Calculated properties

## Nb3Bi [Pm-3n]
GGA-PBEsol results
unit cell volume (Z = 2): 149.4 Å³